DFT results

| compound | space group | functional | remark | result |
|---|---|---|---|---|
| Zn₃Hg₂Cd₃S₈ | P3m1 | DFT-HSE06 | - | cell volume 376.5 Å³; number of formula units Z 1 |
| RbGeH₃ | P2₁/m | LAK | - | cell volume (Z = 2) 189.4 Å³ |
| CuIrY₂C | P4/mmm | DFT (LDA) | - | cell volume (5 atoms) 89.47 Å³; volume per atom 17.89 Å³ |
| HgAgPS₄ | I4̄ | DFT-PBEsol | - | cell volume 330.3 Å³; number of formula units Z 2 |
| cubic Na₃SbSe₄ | - | DFT-PBE | - | cell volume (16 atoms) 433.2 Å³ |
| Sc3Hf2B4N3 | P63mc | DFT-r2SCAN | - | cell volume (Z = 2) 255.8 Å³; volume per atom 10.66 Å³ |
| LiMgPtSn | F-43m | revPBE | - | cell volume 279.4 Å³; number of formula units Z 4 |
| Al₂V | P6/mmm | revPBE | - | cell volume (Z = 1) 45.22 Å³ |
| CaMg₂PBi | P3m1 | PET-OMat-S+D3(BJ) (machine-learned potential) | - | cell volume 123.9 Å³; number of atoms in the cell 5; volume per atom 24.78 Å³ |
| AlAu₆Si | P2/c | DFT-r2SCAN | - | cell volume 585.9 Å³; number of atoms in the cell 32 |
| SnMgPSb | I2₁2₁2₁ | PET-OMat-S (machine-learned potential) | - | cell volume (16 atoms) 482.7 Å³ |
| Ir₂W | Pnma | DFT-r2SCAN | - | cell volume 175.6 Å³; number of formula units Z 4 |
| Bi₃Sb₂Te | P3̄m1 | DFT (LDA) | - | cell volume (Z = 1) 187.3 Å³ |
| MgCr₄ | P1̄ | MACE-MPA-0 (machine-learned potential) | - | cell volume 65.31 Å³; number of atoms in the cell 5 |
| Zn₄KSbAs₂ | P4/mmm | DFT-r2SCAN | - | cell volume 185.5 Å³; number of formula units Z 1 |
| Fe₂GeSi | P2₁ | MACE-MPA-0 (machine-learned potential) | - | cell volume (8 atoms) 93.77 Å³ |
| Ga₆Co₇Zr₄ | Im3̄m | DFT-r2SCAN | - | cell volume 498.1 Å³; number of formula units Z 2 |
| TaLaN₂ | P4/nmm | DFT-PBE | - | cell volume (8 atoms) 126.0 Å³ |
| Ni₃Ti₅ | P4/mmm | DFT-HSE06 | - | cell volume (8 atoms) 113.8 Å³ |
| ZnMgSSe | R3m | PET-OMAD-S (machine-learned potential) | - | cell volume (hexagonal axes, 36 atoms) 808.1 Å³ |
| In₂CaAs₂ | R3̄m | r2SCAN-L | - | cell volume (hexagonal axes, Z = 3) 403.6 Å³; volume per atom 26.90 Å³ |
| Hf₂FeCuO₆ | R3 | r2SCAN+U | - | cell volume (hexagonal axes, Z = 3) 350.1 Å³; volume per atom 11.67 Å³ |
| LaPdSb2 | P4/nmm | DFT-PBEsol | - | cell volume (8 atoms) 198.7 Å³ |
| Tl₂HSeBr | P2₁/m | DFT-r2SCAN | - | cell volume 283.7 Å³; number of formula units Z 2 |
| MnIn₃Ca₂S₈ | R3̄m | DFT (LDA) | doubtful | cell volume (hexagonal axes, 42 atoms) 935.5 Å³ |
| Ni₂MgHoAs₂ | P6₃/mmc | DFT-r2SCAN | - | cell volume (Z = 2) 198.6 Å³; volume per atom 16.55 Å³ |
| V3Te2 | I4/mmm | r2SCAN+rVV10 | - | cell volume 198.3 Å³; number of atoms in the cell 10 |
| ScPtAuCu | Pmmm | MS1 | - | cell volume 62.59 Å³; number of formula units Z 1; volume per atom 15.65 Å³ |
| KS | P6₃/mmc | DFT-HSE06 | - | cell volume 246.0 Å³; number of atoms in the cell 8 |
| BaCu4O4 | P4/nbm | DFT-r2SCAN | - | cell volume (Z = 2) 266.2 Å³; volume per atom 14.79 Å³ |
| Ga₆ZnMg | P4/mmm | DFT-r2SCAN | - | cell volume 148.7 Å³; number of atoms in the cell 8 |
| SrScPt2 | P4/mmm | DFT-r2SCAN | - | cell volume 83.52 Å³; number of formula units Z 1 |